Calculated properties

| Compound | Space group | Method | Electronic density of states at the Fermi level N(EF) [per eV per atom] |
|---|---|---|---|
| monoclinic MnTaS4 | C2/m, monoclinic | r2SCAN+rVV10 | 0.29 |